Calculated properties

According to r²SCAN, Ni5GaAs (P4/mmm) has a cell volume per atom of 11.9 Å3/atom. According to optB86b-vdW, K<sub>2</sub>BaW<sub>2</sub>O<sub>8</sub> (R-3m) (remark: doubtful: it includes the strain energy of another functional's geometry) has a formation energy of -2.57 eV per atom.